Simulation summary

Formula & Symmetry & Theory & Result & experiment \\
\hline
triclinic ZnK4Si2O7 & P-1 & r²SCAN & conduction-band effective mass 10° off the ac-plane normal 0.51 m0; electron effective mass m_e* at 12° to [101] 0.55 m0; effective mass of electrons in the [10−1] direction 0.60 m0 & - \\
orthorhombic Cd2HgTe2Se & Cmc21 & r2SCAN+rVV10 & electron effective mass along the c axis 0.061 m0; conduction-band effective mass along b 0.066 m0; effective electron mass in the a direction 0.074 m0 & - \\
monoclinic rubidium zinc phosphate & P21 & r²SCAN & conduction-band effective mass along b 0.47 m0; electron mass 18° off the ab-plane normal 0.48 m0; electron effective mass at 18° from the a axis 0.52 m0 & - \\
monoclinic Co4(C2O4)(PO4)2·2H2O & P21/c & r2SCAN+U+rVV10 & conduction-band effective mass along b 5.6 m0; electron mass 6° off the ab-plane normal 33 m0 & - \\
triclinic C14H28N12O10 & P-1 & r2SCAN+rVV10 & electron effective mass m_e* at 16° to [111] 2.3 m0; electron eff. mass (15° off the (100) normal) 3.2 m0; conduction-band effective mass 25° off the ac-plane normal 8.1 m0 & - \\
hexagonal lanthanum nickel gallium sulfide (La3NiGaS7) & P63 & r²SCAN & electron effective mass in the ab plane 9.3 m0; electron effective mass along the c axis 2.9 m0 & - \\
triclinic C10H14N3NaO5S & P-1 & r2SCAN+rVV10 & electron effective mass m_e* at 21° to [110] 4.5 m0; effective mass of electrons at an angle of 20° to the crystallographic b axis 16 m0; electron mass 9° off the ab-plane normal 35 m0 & - \\
monoclinic cobalt hydroxide & C2/m & r2SCAN+U+rVV10 & electron effective mass at 3° from the a axis 0.40 m0; conduction-band effective mass along b 0.45 m0; electron mass 3° off the ab-plane normal 0.47 m0 & - \\
monoclinic calcium nickel iridium oxide (Ca2NiIrO6) & C2/m & r2SCAN+U & conduction-band effective mass along b 0.87 m0; effective electron mass in the a direction 8.4 m0 & - \\
rhombohedral sodium neptunium oxide (Na6NpO6) & R-3 & r²SCAN & electron effective mass in the ab plane 10 m0; electron effective mass along the c axis 18 m0 & - \\
Zr3Sn2S8 & C2/m & r2SCAN+rVV10 & electron effective mass at 9° from the a axis 0.34 m0; conduction-band effective mass along b 0.42 m0; electron mass 9° off the ab-plane normal 3.3 m0 & - \\
MoTe4Br & P-1 & r2SCAN+rVV10 & electron mass 6° off the ab-plane normal 0.25 m0; effective mass of electrons at an angle of 19° to the crystallographic b axis 0.89 m0; electron effective mass at 6° from the a axis 1.1 m0 & - \\
orthorhombic palladium platinum sulfide (PdPtS2) & Pmmm & r²SCAN & electron effective mass along the c axis 0.66 m0; conduction-band effective mass along b 0.83 m0; effective electron mass in the a direction 1.2 m0 & - \\
hexagonal potassium scandium sulfide (KScS2) & P63/mmc & r²SCAN & electron effective mass in the ab plane 0.70 m0; electron effective mass along the c axis 1.1 m0 & - \\
antimonselite (antimony selenide) & - & r2SCAN+rVV10 & conduction-band effective mass along b 0.16 m0; electron effective mass along the c axis 0.91 m0; effective electron mass in the a direction 6.4 m0 & electron mass 2.2 m_e \\
tetragonal calcium aluminum selenide (CaAl2Se4) & I422 & r2SCAN+rVV10 & electron effective mass in the ab plane 0.69 m0; electron effective mass along the c axis 0.25 m0 & - \\
triclinic sodium tungsten fluoride (NaWF6) & P-1 & r2SCAN+U+rVV10 & m_e* at 17° from c 23 m0; electron effective mass m_e* at 23° to [111] 27 m0 & - \\
rhombohedral lanthanum cadmium cobalt oxide (La2CdCoO6) & R-3 & r2SCAN+U & electron effective mass in the ab plane 2.0 m0; electron effective mass along the c axis 3.3 m0 & - \\
rhombohedral Mg2BiSbO6 & R3 & r²SCAN & electron effective mass in the ab plane 0.58 m0; electron effective mass along the c axis 2.0 m0 & - \\
orthorhombic FeGeF4 & Pmn21 & r2SCAN+U & conduction-band effective mass along b 1.1 m0; effective electron mass in the a direction 1.3 m0; electron effective mass along the c axis 1.4 m0 & - \\
orthorhombic RuCs2Br2F4 & Fmmm & r2SCAN+rVV10 & effective electron mass in the a direction 6.0 m0; conduction-band effective mass along b 21 m0 & - \\
trigonal magnesium scandium gallium chloride (MgScGaCl6) & P-31c & r2SCAN+rVV10 & electron effective mass in the ab plane 3.5 m0; electron effective mass along the c axis 2.6 m0 & - \\
orthorhombic cesium lanthanum zinc telluride (CsLaZnTe3) & Cmcm & r2SCAN+rVV10 & effective electron mass in the a direction 0.28 m0; electron effective mass along the c axis 0.78 m0; conduction-band effective mass along b 3.5 m0 & - \\
Ca2HfSnN4 & P2/m & r²SCAN & electron effective mass at 3° from the a axis 0.24 m0; conduction-band effective mass along b 0.59 m0; electron mass 3° off the ab-plane normal 0.80 m0 & - \\
monoclinic potassium calcium tungsten oxide (K3Ca2WO6) & C2/m & r2SCAN+U & electron effective mass at 3° from the a axis 1.6 m0; conduction-band effective mass along b 3.8 m0; electron mass 3° off the ab-plane normal 3.9 m0 & - \\
triclinic InHg7S6Cl5 & P-1 & r2SCAN+rVV10 & electron effective mass m_e* at 13° to [111] 0.30 m0; electron effective mass m_e* at 28° to [1−10] 0.37 m0; electron effective mass m_e* at 11° to [11−1] 0.43 m0 & - \\
tetragonal CoSr2Ge2O7 & P-421m & r2SCAN+U & electron effective mass in the ab plane 0.44 m0; electron effective mass along the c axis 0.44 m0 & - \\
monoclinic sodium silver palladium oxide (Na4AgPd3O8) & C2/m & r²SCAN & conduction-band effective mass along b 5.8 m0; electron eff. mass (15° off the (100) normal) 22 m0 & - \\
K3LuCl6 & R-3 & r2SCAN+rVV10 & electron effective mass in the ab plane 0.49 m0; electron effective mass along the c axis 0.65 m0 & - \\
hexagonal GdHCl2 & P63/mmc & r2SCAN+rVV10 & electron effective mass in the ab plane 42 m0 & - \\
monoclinic CaAgSe2O6 & C2/c & r²SCAN & conduction-band effective mass along b 4.3 m0 & - \\
monoclinic barium cobalt sulfide (BaCoS2) & P21/m & r²SCAN & conduction-band effective mass along b 1.6 m0; electron mass 3° off the ab-plane normal 2.7 m0; electron effective mass at 3° from the a axis 4.7 m0 & - \\